First-principles data

ZrPt2S2Se4 [P3m1], +3% shear, axes [11-20] and [1-100]
functional: r²SCAN+D3(BJ)
lowest zone-centre optic mode frequency (negative when imaginary): 23.84 1/cm

CaNiF6 [R-3], uniaxial strain ∥ [1-100]: +3%
functional: r²SCAN
lowest zone-centre optic mode frequency (negative when imaginary): 113.6 1/cm
ε∞ (isotropic average): 2.679
zero-frequency electronic refractive index (directional average): 1.637

K3NbO4 [Imm2]
functional: r²SCAN
lowest zone-centre optic mode frequency (negative when imaginary): -99.54 1/cm
ε∞ (isotropic average): 2.422
zero-frequency electronic refractive index (directional average): 1.556

Zn3Se2Te [Imm2]
functional: SevenNet-0 (machine-learned potential)
lowest zone-centre optic mode frequency (negative when imaginary): 55.34 1/cm

CuAlSnS4 [I-4]
functional: HSE
lowest zone-centre optic mode frequency (negative when imaginary): 82.51 1/cm

Cu4ZrTe4 [I-42m], using the Cu4TiTe4 cell parameters
functional: GGA-PBEsol
lowest zone-centre optic mode frequency (negative when imaginary): 58.03 1/cm

ordered ZnS0.6Te0.4 [C2], uniaxial strain ∥ [010]: -3%
functional: r²SCAN
lowest zone-centre optic mode frequency (negative when imaginary): 76.14 1/cm

BaCo2Sb2 [I4/mmm]
functional: PET-OMat-S (machine-learned potential)
lowest zone-centre optic mode frequency (negative when imaginary): 61.08 1/cm

Pt2AgZn [P4/mmm]
functional: PET-OMat-S (machine-learned potential)
lowest zone-centre optic mode frequency (negative when imaginary): 67.89 1/cm

NaIrF6 [R-3], ε = +3% along [1-100], all other strain components zero
functional: r²SCAN
remark: doubtful: the cells may be in different spin or electronic states, so their differences needn't come from the stated change
lowest zone-centre optic mode frequency (negative when imaginary): 76.43 1/cm

RuFeO3 [Amm2]
functional: r²SCAN
remark: not the ground state; doubtful
lowest zone-centre optic mode frequency (negative when imaginary): -135.6 1/cm

CoAuAg2 [R3m], on the lattice of PtAuAg2
functional: EAM (force field)
lowest zone-centre optic mode frequency (negative when imaginary): 38.60 1/cm

Ba2MgCrO6 [Fm-3m]
functional: GGA-PBEsol
lowest zone-centre optic mode frequency (negative when imaginary): 125.0 1/cm

KIrTe2 [P-3m1]
functional: SevenNet-0 (machine-learned potential)
lowest zone-centre optic mode frequency (negative when imaginary): 64.03 1/cm

YCa2SbO6 [R3]
functional: GGA-PBEsol
lowest zone-centre optic mode frequency (negative when imaginary): 161.8 1/cm
ε∞ (isotropic average): 3.988
zero-frequency electronic refractive index (directional average): 1.997
optical birefringence (extraordinary minus ordinary): -0.029

Ni5AuSn6 [R-3], (0001) plane strained biaxially by -0.75%
functional: SevenNet-l3i5 (machine-learned potential)
lowest zone-centre optic mode frequency (negative when imaginary): 51.64 1/cm

TiNbCN [P21/m]
functional: GGA-PBEsol
lowest zone-centre optic mode frequency (negative when imaginary): 166.8 1/cm
electron-phonon coupling strength λ: 0.559
mean free path le of conduction electrons at 300 K: 5.346 nm

montroydite (HgO)
functional: r²SCAN+D3(BJ)
lowest zone-centre optic mode frequency (negative when imaginary): 36.29 1/cm

Li3POSe3 [Cm]
functional: HSE
lowest zone-centre optic mode frequency (negative when imaginary): 68.58 1/cm

Ga5AlP3Sb3 [P3m1]
functional: PET-MAD-S 1.6 (machine-learned potential)
lowest zone-centre optic mode frequency (negative when imaginary): 36.14 1/cm
Tr(κL)/3 at 300 K: 15.49 W/mK
in-plane (⊥ c) lattice thermal conductivity at 300 K: 18.62 W/mK
lattice thermal conductivity in the c direction at 300 K: 9.221 W/mK
directionally averaged lattice thermal conductivity at 300 K without isotope scattering: 15.79 W/mK

VIrGa [P-62m]
functional: GGA-PBEsol
lowest zone-centre optic mode frequency (negative when imaginary): 83.37 1/cm

Cs3TaS2Po2 [Fmm2]
functional: r²SCAN
lowest zone-centre optic mode frequency (negative when imaginary): 28.39 1/cm

Cs2Li4Br5Cl [I-42m]
functional: GGA-PBEsol
lowest zone-centre optic mode frequency (negative when imaginary): 46.40 1/cm
ε∞ (isotropic average): 2.977
zero-frequency electronic refractive index (directional average): 1.725
optical birefringence (extraordinary minus ordinary): -0.004

AgSn3 [R-3m]
functional: HSE
lowest zone-centre optic mode frequency (negative when imaginary): 79.19 1/cm